Calculations on InGaO2 [R-3m] with r²SCAN+SOC (remark: The undoped crystal's own electrons and holes change the coefficient by 10 μV/K or more up to 10¹⁹ per cm³ at 300 K, up to 10²⁰ at 600 K and up to 10²⁰ at 900 K, and the second set's often at heavier doping and lower temperature too. Those values hang on the overlap, and on giving electrons and holes the same relaxation time. r2SCAN can close a real gap. HSE06 gives these bands a gap of 0.05 eV) yield an intrinsic Seebeck coefficient at 300 K of 43 uV/K, an intrinsic Seebeck coefficient at 600 K of 45 uV/K and an intrinsic Seebeck coefficient at 900 K of 34 uV/K.

With r²SCAN+SOC, we obtain for YbMg$_{2}$Sb$_{2}$ [P-3m1] (remark: The undoped crystal's own electrons and holes change the coefficient by 10 μV/K or more up to 10²¹ per cm³ at 300 K, up to 10²¹ at 600 K and up to 10²¹ at 900 K, and the second set's often at heavier doping and lower temperature too. Those values, of which some even have their sign reversed, hang on the overlap, and on giving electrons and holes the same relaxation time. r2SCAN can close a real gap. HSE06 gives these bands a gap of 0.65 eV; The holes are so heavy that they may hop rather than move in bands, which the calculation assumes) an undoped thermopower at 300 K with ∇T along a of -63 uV/K, an undoped thermopower at 600 K with ∇T along a of -78 uV/K, an undoped thermopower at 900 K with ∇T along a of -83 uV/K, an undoped c-axis Seebeck coefficient at 300 K of -53 uV/K, an undoped c-axis Seebeck coefficient at 600 K of -62 uV/K and an undoped c-axis Seebeck coefficient at 900 K of -51 uV/K.

Calculations on MoO$_3$ [P4/nmm] with r²SCAN+SOC (remark: The undoped crystal's own electrons and holes change the coefficient by 10 μV/K or more up to 10²⁰ per cm³ at 300 K, up to 10²⁰ at 600 K and up to 10²¹ at 900 K, and the second set's often at heavier doping and lower temperature too. Those values, of which some even have their sign reversed, hang on the gap, and on giving electrons and holes the same relaxation time. r2SCAN usually makes a gap too narrow. HSE06 gives these bands a gap of 0.82 eV) yield an undoped thermopower at 300 K with ∇T along a of -190 uV/K, an undoped thermopower at 600 K with ∇T along a of -123 uV/K, an undoped thermopower at 900 K with ∇T along a of -100 uV/K, an undoped c-axis Seebeck coefficient at 300 K of 24 uV/K, an undoped c-axis Seebeck coefficient at 600 K of 131 uV/K and an undoped c-axis Seebeck coefficient at 900 K of 350 uV/K.

With HSE06+SOC, we obtain for Cu$_3$NaTe$_2$ [R$\bar{3}$m] an undoped thermopower at 600 K with ∇T along a of -193 uV/K, an undoped thermopower at 900 K with ∇T along a of -152 uV/K, an undoped c-axis Seebeck coefficient at 600 K of -762 uV/K and an undoped c-axis Seebeck coefficient at 900 K of -601 uV/K.